Calculated properties

With r²SCAN+rVV10 with HSE06 band edges, we obtain for Mo on Sb's site in CsSbH2Cl8 (P-1) (in equilibrium with the phases into which the crystal would decompose) a formation energy for E_F in the middle of the band gap of -0.02 eV. Calculations on tetragonal AlZn₂CuSe₄ (No. 121) with r2SCAN meta-GGA yield an average electron effective mass of 0.15 mₑ. Calculations on hexagonal BiGa₂Au₉ (No. 191) with r2SCAN meta-GGA yield a g(E_F) of 0.25 per eV per atom. Calculations on Ti2(SO4)3 (P-1) with r²SCAN+U yield a N_V (300 K) of 4.5e+20 per cm³, a VB1–VB2 splitting in the spin channel of the VBM of 0.00 eV and a magnitude of the VBM offset between spin channels of 2.48 eV. Experiment gives SnS2 (P-3m1) a surface electron affinity of 4.16 eV (single crystal, 300 K, slight surface contamination, possible band bending, XPS and IPES). With r²SCAN+D3(BJ), we obtain for a 2D form of rhombohedral tin disulfide (No. 166) (2 layers) a conduction band minimum below the vacuum level of 5.2 eV. Calculations on orthorhombic SnCoTi (No. 62) with r2SCAN meta-GGA yield an absolute value of the nuclear quadrupole coupling constant of cobalt of 22.9 MHz, a frequency of the uppermost Co NQR line of 4.71 MHz, a principal component of the electric field gradient at the tin site of 7.60 ×10²¹ V/m² and a (V_xx − V_yy)/V_zz at the Sn site of 0.12. With r²SCAN+U, we obtain for triclinic CoBaP₂O₇ (No. 2) a stiffness coefficient c24 of 2.8 GPa, a stiffness coefficient c25 of 10.5 GPa, a stiffness coefficient c26 of -1.0 GPa, a stiffness coefficient c34 of -0.6 GPa, a stiffness coefficient c35 of -7.9 GPa and a stiffness coefficient c36 of 6.0 GPa. Calculations on monoclinic Tl₂FrIF₂ (No. 11) with r²SCAN+rVV10 yield an E_hull of 26 meV per atom, a ρ_calc of 7.11 g/cm3 and a formation enthalpy with spin-orbit coupling of -1.759 eV atom⁻¹.